Computed values

| Compound | Symmetry | Case | Theory | 3rd-order/2nd-order force ratio in percent for thermal displacements with classical statistics | Γ_4ph as a percentage of Γ_total for heat-carrying phonons | Wigner coherence term as a percentage of total κL |
|---|---|---|---|---|---|---|
| Sr₂MnGaTe₅ | Cmc2₁, orthorhombic | for T = 300 K | r2SCAN+rVV10 | 23 | 13 | 18 |
| SrZrTeO₆ | P312, trigonal | for T = 600 K | DFT-r2SCAN | 20 | 11 | 11 |
| Al₂CrO₅ | C2/c, monoclinic | for T = 600 K | r2SCAN+U | 17 | 8 | 15 |
| silver chromium dioxide | P2/c, monoclinic | for T = 600 K | r2SCAN+U | 22 | 22 | 1 |
| CrWO₃ | P2₁/c, monoclinic | for T = 300 K | r2SCAN+U | 16 | 4 | 2 |
| Na₃VO₃S | R3c, rhombohedral | for T = 300 K | DFT-r2SCAN | 18 | 23 | 32 |
| SrLa₂HfO₆ | R3, rhombohedral | for T = 600 K | DFT-r2SCAN | 22 | 7 | 21 |
| Y₄OsBr₄ | C2/c, monoclinic | for T = 300 K | r2SCAN+rVV10 | 15 | 5 | 10 |